DFT results

1. KZnAs (space group P63/mmc): r2SCAN+rVV10 average Bader volume per K atom 21.6 Å³, average Bader volume per Zn atom 19.8 Å³, average Bader volume per As atom 35.7 Å³
2. HfTiCo2Ir2Ga2 (space group P-4m2): DFT-r2SCAN average Bader volume per Hf atom 11.9 Å³, average Bader volume per Ti atom 9.0 Å³, average Bader volume per Co atom 12.8 Å³, average Bader volume per Ir atom 21.3 Å³, average Bader volume per Ga atom 12.2 Å³
3. YWC<sub>2</sub> (space group Pnma): DFT-r2SCAN average Bader volume per Y atom 12.8 Å³, average Bader volume per W atom 13.0 Å³, average Bader volume per C atom 13.2 Å³
4. Sc5ZrPd6 (space group Immm): DFT-r2SCAN average Bader volume per Sc atom 11.0 Å³, average Bader volume per Zr atom 14.0 Å³, average Bader volume per Pd atom 24.6 Å³